We ran hybrid DFT (HSE06) on Cl on S's site in BaAg2S2 (P-3m1) and found that its (+/0) thermodynamic transition level above the valence band edge is 1.95 eV and its (+/0) thermodynamic transition level below the conduction band edge is 0.01 eV.